Q: What does r2SCAN with the RPA's correction give for a neutral Co vacancy in Co3Ni2 [R-3m]?
A: The RPA-corrected E_f(V_Co) is 1.92 eV.